Simulation summary

Experimentally, SrNi2P2 (phase not stated) has a superconducting temperature of 1.4 K (single crystal).
Q: What does isotropic Eliashberg theory in r2SCAN give for SrNi2P2 (I4/mmm)?
A: The r2SCAN-based critical temperature within the isotropic Migdal–Eliashberg formalism is 2.7 K.